DFT results

At the r2SCAN level, TbFe2B2 (I4/mmm) shows a terbium phonon band centre of 116 1/cm, an iron phonon band centre of 254 1/cm and a boron phonon band centre of 462 1/cm.
At the r2SCAN+U level, Li2FeSiO4 (P21/c) shows a lithium phonon band centre of 434 1/cm, an iron phonon band centre of 197 1/cm, a silicon phonon band centre of 580 1/cm and an oxygen phonon band centre of 486 1/cm.